We ran PBEsol on tetragonal triuranium silicide and found that its spin moment of U is 0.00 μB.